Computed values

crystal  symmetry  system  functional  remark  result
cubic Ti2Ni  Fd-3m, No. 227  (100) facet, outermost layer Ti, subsurface 4 Ti  r²SCAN  -  E_vac − EF 3.81 eV
Ag2Cu2O3  I41/amd  -  r²SCAN  -  √⟨u_c²⟩ of Ag at 298 K 0.135 Å; root mean square atomic displacement (Ag, ⊥ c, 298 K) 0.134 Å; √⟨u_c²⟩ of Cu at 298 K 0.090 Å; root mean square atomic displacement (Cu, ⊥ c, 298 K) 0.099 Å; √⟨u_c²⟩ of O at 298 K 0.094 Å; root mean square atomic displacement (O, ⊥ c, 298 K) 0.115 Å
Y2(CN2)3  C2/m  at 600 K  r²SCAN  -  third-order anharmonic force in classically sampled thermal configurations as a percent of the harmonic force 21; percent 4-phonon contribution to τ⁻¹ of heat-carrying phonons 19; wave-like tunneling share of κL in percent 10
monoclinic ordered Na1.5Li0.5MnO3  C2/m, No. 12  -  r2SCAN+SOC  -  MAE/V 0.049 MJ/m³; E_MCA 0.018 meV per magnetic atom; spin magnetisation 0.60 T
Y2MgPt4Ge3  P-4m2  -  r²SCAN  -  reflectance dip wavelength 450 nm; dip reflectivity R_dip 37 %
rhombohedral AuSiP  R3m, No. 160  CB electrons  r2SCAN+SOC  The undoped crystal's own electrons and holes change the coefficient by 10 μV/K or more up to 10¹⁸ per cm³ at 900 K, and the second set's often at heavier doping and lower temperature too. Those values hang on the gap, and on giving electrons and holes the same relaxation time. r2SCAN usually makes a gap too narrow. HSE06 gives these bands a gap of 1.34 eV  (PF/τ)_max (300 K, abs(S) ≥ 100 μV/K) 9.4 ×10¹⁰ W/(m K² s)
rhombohedral Pu2BrF4  R-3m, No. 166  -  r2SCAN+U  -  intensity reflection coefficient at 450 nm 12 %; intensity reflection coefficient at 550 nm 11 %; intensity reflection coefficient at 633 nm 11 %; intensity reflection coefficient at 650 nm 11 %
Cmcm Sr3Sn2O7(100) on I4/mmm Ba2SnO4(001)  -  -  r2SCAN+rVV10  -  work of interfacial separation 1.57 J/m2; d_min (film–substrate) 2.50 Å; interface dipole Δ 0.496 eV